First-principles data

## Mg2AuGa (Fm-3m), 197Au Mössbauer spectrum
DFT (r2SCAN) results
quadrupole splitting (Au): 0.00 mm/s

## Heusler TbAu2In, 197Au Mössbauer spectrum
DFT (r2SCAN) results
quadrupole splitting (Au): 0.00 mm/s